DFT results

Formula  Space group  Theory  Computed bandgap energy [eV]  measured
AgIn2  Fm-3m  HISS  0.0  AgIn2 (C16, I4/mcm): band gap 0 eV (a metal, no gap)
β-Cr2N  P-31m  HSE  0.0  band gap 0 eV (metallic, no gap)
Br6FeTh  C2/c  HSE  3.7  -
Ba6In5  Immm  r²SCAN  0.0  -